Computed values

Formula & Space group & Theory & Conventional cell volume (Z = 1) [Å³] \\
\hline
MoZrCrRu & P4mm & PBEsol & 60.45 \\